{"formula": "Pb2BiSn2PTe4(31-2) slab", "sg": "Cm, #8", "xc": "r²SCAN", "surface energy per unit area [J/m²]": 0.23}
{"formula": "MnCo2(010) slab", "sg": "Cmcm, #63", "case": "6.3 Å film", "xc": "PBEsol", "surface energy per unit area [J/m²]": 3.45}
{"formula": "RbCuAu4(10-11) slab", "sg": "P-6m2, #187", "xc": "r²SCAN", "surface energy per unit area [J/m²]": 0.70}
{"formula": "EuAl2", "sg": "Fd-3m", "case": "(111) surface, ending in half a plane of Al over Eu", "xc": "r²SCAN", "surface energy per unit area [J/m²]": 1.06}